## Ca$_{6}$Bi$_{3}$P (space group P2$_{1}$/c)
r²SCAN+rVV10 results
mean atomic volume: 34 Å3/atom

## Yb$_{2}$NCl$_{3}$ (space group P$\bar{1}$)
r²SCAN results
net magnetization: 0.2 Bohr magnetons per atom